Computed values

Compound, Symmetry, Functional, Volume of the unit cell (8 atoms) [Å³]
rock salt strontium telluride, Fm-3m, r²SCAN+rVV10, 297.9